r2SCAN+rVV10 predicts that hexagonal Cs₂KP (space group P6₃/mmc) has a mean electron mass of 0.24 electron masses.
r2SCAN meta-GGA predicts that orthorhombic BiMg₂VO₆ (space group Pnma) has a mean electron mass of 2.60 electron masses.
r2SCAN meta-GGA predicts that CsLiCu2Br4 (space group I222) has a mean electron mass of 0.56 electron masses.
r2SCAN meta-GGA predicts that K3EuGe2O7 (space group P63/mmc) has a mean electron mass of 6.70 electron masses.
r2SCAN meta-GGA gives Na2LiRhO4 (space group P2/m) a mean electron mass of 13.00 electron masses.
r2SCAN+D3(BJ) gives PdO2F2 (space group P-1) a mean electron mass of 2.12 electron masses.
r2SCAN meta-GGA gives orthorhombic Ba₂BN₂H (space group Pnma) a mean electron mass of 0.99 electron masses.
r2SCAN+U gives monoclinic BaWF₇ (space group P2₁/m) a mean electron mass of 7.50 electron masses.
r2SCAN meta-GGA predicts that monoclinic Ba₂SrCu₃F₁₄ (space group C2/c) has a mean electron mass of 15.00 electron masses.
AM05 predicts that YAuO2 (space group P63/mmc) has a mean electron mass of 0.45 electron masses.
r2SCAN meta-GGA predicts that triclinic Zn₃(PO₄)₂ (space group P1̄) has a mean electron mass of 0.44 electron masses.
r2SCAN meta-GGA predicts that tetragonal Li₂BaZrF₈ (space group I4̄) has a mean electron mass of 37.00 electron masses.